At the r²SCAN with HSE06 band edges level, Si on As's site in NbO(AsO4) (P4/n) shows an emission FWHM at room temperature for electron capture in charge state 0 of 0.75 eV.